crystal, space group, functional, electronic heat capacity coefficient γ [mJ/(mol K²)]
ruthenium monophosphide (RuP), C2/m, PBEsol+DMFT, 2.234